Calculations on a CdCl<sub>2</sub>/PtTe<sub>2</sub> heterobilayer with HSE06 with r2SCAN's spin-orbit shift yield a calculated band gap of PtTe<sub>2</sub> of 0.646 eV and a calculated band gap of CdCl<sub>2</sub> of 5.39 eV.
With r2SCAN+rVV10, we obtain for rhombohedral ScTlLi<sub>2</sub>Cl<sub>6</sub> (space group R-3) a hull distance of 26 meV atom⁻¹, a crystal binding energy relative to isolated atoms of 3.86 eV/atom, a crystal density of 3.04 g/cm³ and a formation energy with SOC of -2.072 eV/atom.